Computed values

TASK run on C₁₀H₁₄FeN₄O₁₂ (space group P-1) (remark: another spin order may be lower) finished: total magnetic moment = 3.99 μB/formula unit
HSE06 run on cubic lead scandium tantalate (space group Fm-3m) finished: total magnetic moment = 0.00 μB/formula unit
r²SCAN run on Ni₂RuCu (space group P4/mmm) finished: total magnetic moment = 1.1 μB/formula unit
r²SCAN run on CoTeBr (space group Pmmn) finished: total magnetic moment = 0.13 μB/formula unit
revTPSS run on Fe2IrNi5 (space group I4/mmm) (remark: another spin order may be lower) finished: total magnetic moment = 9.95 μB/formula unit
r²SCAN run on Li₄CrFe₃O₈ (space group P2/m) (remark: another spin order may be lower) finished: total magnetic moment = 18.00 μB/formula unit
HSE06 run on LaCrS₃ (space group R-3) finished: total magnetic moment = 0.00 μB/formula unit
r²SCAN run on Ag₄GaTa₃O₁₂ (space group R-3) finished: total magnetic moment = 2.0 μB/formula unit
PBE run on Ag3GdCl6 (space group R-3) finished: total magnetic moment = 7.0 μB/formula unit
r²SCAN run on U₃Rh₃Ga₈ (space group Imm2) finished: total magnetic moment = 0.00 μB/formula unit
r²SCAN run on ZrV3O8 (space group P-4m2) (remark: another spin order may be lower) finished: total magnetic moment = 3.0 μB/formula unit
r²SCAN+rVV10 run on Ba₂Sr₂BeO₅ (space group P-1) finished: total magnetic moment = 0.00 μB/formula unit
BEEF-vdW run on CrGeO₂ (space group R-3m) (remark: other calculations of this phase find no net moment) finished: total magnetic moment = 2.93 μB/formula unit
r²SCAN run on Fe2CoRhN (space group P4/mmm) finished: total magnetic moment = 8.48 μB/formula unit
r²SCAN+rVV10 run on rock-salt SnSe (space group Fm-3m) finished: total magnetic moment = 0.00 μB/formula unit
r²SCAN run on Na₃RuF₇ (space group Cm) (remark: another spin order may be lower) finished: total magnetic moment = 2.00 μB/formula unit
r²SCAN run on NbVP (space group Pnma) finished: total magnetic moment = 0.00 μB/formula unit
PBE run on Mg₃SiTe (space group R3c) finished: total magnetic moment = 0.00 μB/formula unit
r²SCAN run on GdVO4 (space group I41/amd) finished: total magnetic moment = 0.00 μB/formula unit
r²SCAN+rVV10 run on NbCo₂Pt (space group P4/mmm) finished: total magnetic moment = 0.94 μB/formula unit
HSE06 run on Hf₃Ti₇O₂₀ (space group P2₁/c) finished: total magnetic moment = 0.00 μB/formula unit
r²SCAN+rVV10 run on Ni₂PdI₆ (space group P-31m) finished: total magnetic moment = 0.00 μB/formula unit
rev-vdW-DF2 run on chalcopyrite CdSiAs2 (space group I-42d) finished: total magnetic moment = 0.00 μB/formula unit
HSE06 run on CaAs2O6 (space group P-31m) finished: total magnetic moment = 0.00 μB/formula unit